Computed values

orthorhombic ZrSc2Y (space group Amm2) was studied in r2SCAN, where its Sc–Sc nearest-neighbor distance equals 3.00 Å, its shortest Y–Sc distance equals 3.17 Å and its shortest Sc–Zr distance equals 3.23 Å.
tetragonal Co2Fe3 (space group P4/mmm) was studied in PBEsol, where its magnetic moment per atom equals 2.26 μB per atom.